Zr2N2Se (space group P63/mmc), Se vacancy
functional: DD-RSH-CAM
remark: further charges may be stable
(2+/+) double donor level above the valence band: 1.16 eV
(2+/+) double donor level below the conduction band: 0.04 eV
(+/0) donor level above the valence band: 1.19 eV
(+/0) donor level below the conduction band: 0.01 eV

AlN, O(N)–S(N) center
functional: hybrid DFT (HSE06)
(2+/0) transition level above the valence band: 4.30 eV
(2+/0) transition level below the conduction band: 1.30 eV

YSeF (space group P21/m), Se vacancy, site 2e at 0.16 0.25 0.99
functional: DD-RSH-CAM
remark: further charges may be stable
(2+/+) double donor level above the valence band: 2.80 eV
(2+/+) double donor level below the conduction band: 0.90 eV
(+/0) donor level above the valence band: 3.22 eV
(+/0) donor level below the conduction band: 0.49 eV

La6WO12 (space group R-3), W vacancy
functional: r2SCAN with HSE06 band edges
(−/2−) double acceptor level above the valence band: 1.71 eV
(−/2−) double acceptor level below the conduction band: 2.86 eV
(2−/3−) triple acceptor level above the valence band: 1.89 eV
(2−/3−) triple acceptor level below the conduction band: 2.68 eV

Ca3HfZr2N6 (space group C2/m), C(N), site 4i at 0.17 0 0.06
functional: DD-RSH-CAM
(3+/+) transition level above the valence band: 0.36 eV
(3+/+) transition level below the conduction band: 1.18 eV
(+/0) donor level above the valence band: 0.47 eV
(+/0) donor level below the conduction band: 1.06 eV
(0/−) acceptor level above the valence band: 0.68 eV
(0/−) acceptor level below the conduction band: 0.86 eV

monoclinic HfO2 (space group P2_1/c), C(O)–F(i) center
functional: hybrid DFT (HSE06)
remark: C_O–F_i(+3) can rearrange into a lower defect; C_O–F_i(+1) can rearrange into a lower defect; C_O–F_i can rearrange into a lower defect
(3+/+) transition level above the valence band: 2.87 eV
(3+/+) transition level below the conduction band: 2.82 eV

Ba3Al4O9 (space group P-1), V(O), site 2i at 0.04 0.79 0.37
functional: r2SCAN with HSE06 band edges
remark: further charges may be stable
(2+/+) double donor level above the valence band: 3.30 eV
(2+/+) double donor level below the conduction band: 2.12 eV
(+/0) donor level above the valence band: 3.62 eV
(+/0) donor level below the conduction band: 1.79 eV

beta-Si3N4 (space group P6_3/m), Mg(Si)–H(i) center
functional: hybrid DFT (HSE06)
(0/−) acceptor level above the valence band: 0.70 eV
(0/−) acceptor level below the conduction band: 5.07 eV
(−/3−) transition level above the valence band: 4.67 eV
(−/3−) transition level below the conduction band: 1.10 eV

Rb4Th2(P2Se6)3 (space group P-1), Br on Se's site, site 2i at 0.27 0.03 0.98
functional: r2SCAN+rVV10 with HSE06 band edges
(+/−) transition level above the valence band: 1.12 eV
(+/−) transition level below the conduction band: 1.22 eV

HgIn4P4S (space group R3m), O on P's site, site 3a at 0 0 0.05
functional: r2SCAN+rVV10 with HSE06 band edges
(+/−) transition level above the valence band: 1.04 eV
(+/−) transition level below the conduction band: 0.13 eV

non-crystalline La18.18Si18.18O63.64, Fe(Si), mean over sites
functional: hybrid DFT (HSE06)
remark: this method failed its lab check; a learned potential made the glass
(0/−) acceptor level above the valence band: 1.55 eV
(0/−) acceptor level below the conduction band: 4.28 eV
(−/2−) double acceptor level above the valence band: 3.88 eV
(−/2−) double acceptor level below the conduction band: 1.96 eV

epsilon-Bi2O3 (space group Pccn), S(O), site 8e at 0.13 0.06 0.83
functional: r2SCAN with HSE06 band edges
(3+/2+) triple donor level above the valence band: 0.70 eV
(3+/2+) triple donor level below the conduction band: 2.57 eV
(2+/0) transition level above the valence band: 1.26 eV
(2+/0) transition level below the conduction band: 2.02 eV
(0/2−) transition level above the valence band: 3.17 eV

Pt2SnS6 (space group C2/m), N(S), site 4i at 0.33 0 0.9
functional: r2SCAN+rVV10 with HSE06 band edges
(0/−) acceptor level above the valence band: 1.05 eV
(0/−) acceptor level below the conduction band: 0.88 eV

amorphous HfAl2O5, As on Al's site, mean over sites
functional: hybrid DFT (HSE06)
remark: this method failed its lab check; a learned potential made the glass
(2+/0) transition level above the valence band: 2.22 eV
(2+/0) transition level below the conduction band: 3.51 eV

Rb4Mg3H10 (space group Cmce), Cu on Mg's site, site 8f at 0 0.12 0.84
functional: r2SCAN with HSE06 band edges
remark: further charges may be stable
(3+/+) transition level above the valence band: 0.68 eV
(3+/+) transition level below the conduction band: 3.78 eV
(+/0) donor level above the valence band: 2.35 eV
(+/0) donor level below the conduction band: 2.11 eV
(0/−) acceptor level above the valence band: 2.49 eV
(0/−) acceptor level below the conduction band: 1.97 eV

HfI4 (space group C2/c), Zr(Hf)
functional: hybrid DFT (HSE06)
remark: further charges may be stable
(0/−) acceptor level above the valence band: 2.68 eV
(0/−) acceptor level below the conduction band: 0.19 eV

natrotantite (Na2Ta4O11), Ni(Ta), site 18e at 0.36 0 0.25
functional: r2SCAN with HSE06 band edges
remark: further charges may be stable
(3+/2+) triple donor level above the valence band: 0.22 eV
(3+/2+) triple donor level below the conduction band: 4.80 eV
(2+/+) double donor level above the valence band: 0.95 eV
(2+/+) double donor level below the conduction band: 4.06 eV
(+/−) transition level above the valence band: 1.25 eV
(+/−) transition level below the conduction band: 3.76 eV

ZnRhF5 (space group C2/c), In(Zn)
functional: hybrid DFT (HSE06)
remark: further charges may be stable
(+/0) donor level above the valence band: 2.47 eV
(+/0) donor level below the conduction band: 0.76 eV

CaO2 (space group C2/c), F(O)
functional: DD-RSH-CAM
(+/0) donor level above the valence band: 2.52 eV
(+/0) donor level below the conduction band: 5.23 eV
(0/−) acceptor level above the valence band: 3.69 eV
(0/−) acceptor level below the conduction band: 4.05 eV

ZnInGaO4 (space group R3m), Se(O), site 3a at 0 0 0.36
functional: DD-RSH-CAM
remark: further charges may be stable
(4+/2+) transition level above the valence band: 1.96 eV
(4+/2+) transition level below the conduction band: 2.51 eV
(2+/0) transition level above the valence band: 2.12 eV
(2+/0) transition level below the conduction band: 2.35 eV

CdSnF6 (space group R-3), O(F)
functional: r2SCAN with HSE06 band edges
(+/0) donor level above the valence band: 1.74 eV
(+/0) donor level below the conduction band: 4.51 eV
(0/−) acceptor level above the valence band: 4.04 eV
(0/−) acceptor level below the conduction band: 2.22 eV

InSbS3 (space group Pnma), V(Sb)
functional: r2SCAN+rVV10 with HSE06 band edges
remark: further charges may be stable
(3+/+) transition level above the valence band: 0.46 eV
(3+/+) transition level below the conduction band: 1.68 eV
(+/−) transition level above the valence band: 1.06 eV
(+/−) transition level below the conduction band: 1.07 eV
(−/3−) transition level above the valence band: 1.16 eV
(−/3−) transition level below the conduction band: 0.98 eV

BaPdTeO6 (space group P312), Ba on Pd's site
functional: hybrid DFT (HSE06)
remark: further charges may be stable
(−/2−) double acceptor level above the valence band: 1.56 eV
(−/2−) double acceptor level below the conduction band: 1.76 eV

alpha-quartz SiO2, C(Si)–C(Si) center
functional: PBE0
remark: C_Si–C_Si(0) may not be converged; the host may rearrange around C_Si–C_Si(-1)
(0/−) acceptor level above the valence band: 6.42 eV